Calculated properties

CdCl2-type NiCl<sub>2</sub> / r²SCAN+U+rVV10 / Ni phonon band center 178 cm^-1 / Cl phonon band center 206 cm^-1
tetragonal SrLaGaO<sub>4</sub> (space group I4mm) / DFT-r2SCAN / most intense Raman peak 463 cm^-1 / percentage of the total Raman spectral area in the strongest line 32 / differential Raman cross section per unit volume of the strongest line 27 ×10⁻⁹ per cm per sr / Raman efficiency (total) 84 ×10⁻⁹ per cm per sr / average ion-clamped dielectric constant 4.21 [expt.: SrLaGaO4 (tetragonal, I4/mmm): electronic permittivity = 4.02 (along c, infrared reflectance)]
β-Cu2HgI4 (space group I-42m), -1.5% uniaxial strain along [001] / GFN1-xTB (tight binding) / strain energy E<sub>s</sub> 0.489 meV atom⁻¹ / stress along the uniaxial loading direction (positive for tension) -0.314 GPa
trigonal Fe<sub>5</sub>Co (space group P-3m1) / DFT-r2SCAN / site-projected magnetic moment of Co 1.95 Bohr magnetons
rhombohedral Fr<sub>4</sub>ZnSb<sub>2</sub> (space group R-3m) / TASK / calculated E<sub>gap</sub> 2.29 eV
alpha-SnO / r²SCAN0 / calculated E<sub>gap</sub> 1.41 eV [expt.: band gap = 0.7 eV (indirect, approximate)]
monoclinic Hf<sub>2</sub>CuBi (space group P2<sub>1</sub>/m) / DFT-r2SCAN / real part of the dielectric constant at a wavelength of 633 nm 8.3 / ε″(633 nm) 17
monoclinic YSc<sub>3</sub>O<sub>6</sub> (space group P2<sub>1</sub>/m), substitutional chlorine on the oxygen site, site 2e at 0.12 0.25 0.96, in the growth that favours it most / r²SCAN with HSE06 band edges (remark: further charges may be stable) / formation energy at the VBM for charge state +1 -1.61 eV / formation energy at the VBM for charge state 0 2.63 eV